As measured, MoO3 (Pnma) has an electronic permittivity of 5.7. r2SCAN+rVV10 and r2SCAN gives α-molybdenum trioxide (Pnma) a most intense Raman peak of 786 cm⁻¹, an area percentage of the strongest Raman peak of 48, a scattering efficiency of the strongest Raman line of 4100 ×10⁻⁹ per cm per sr, a total Raman scattering efficiency of 8600 ×10⁻⁹ per cm per sr and an average electronic permittivity ε_el of 5.06.

r2SCAN + SOC gives ZrNb6Cl18 (R-3) a SOC-induced valence-band spin splitting of 0.00 meV, a valence-band spin-splitting strength α_v of 0.00 eV Å, a spin splitting of the conduction band of 0.00 meV and a conduction band spin splitting parameter α_c of 0.00 eV Å.

PBEsol predicts that YGaGe (P2/c) (2/2 superlattice) has a formation enthalpy of -0.63 eV/atom.

r2SCAN+rVV10 predicts that amorphous La0.51Al0.34Zr0.15O1.575 (remark: a learned potential made the glass) has a k_min(300 K) in the Cahill-Pohl model of 0.89 W/mK, a high-temperature limit of the Cahill-Pohl minimum thermal conductivity of 0.99 W/mK, a longitudinal acoustic velocity of 5.22 km/s and a transverse speed of sound of 2.65 km/s.